{"formula": "Sc₃Rh₄Cu", "sg": "R-3m", "xc": "r2SCAN", "shear modulus G [GPa]": 53, "Young's modulus E [GPa]": 142}
{"formula": "Pt₆Ge₅", "sg": "P2₁/m", "xc": "r2SCAN", "shear modulus G [GPa]": 55.6, "Young's modulus E [GPa]": 150, "Poisson's ratio (μ)": 0.35, "density [g/cm³]": 14, "bulk modulus of elasticity [GPa]": 162, "A^U": 0.54}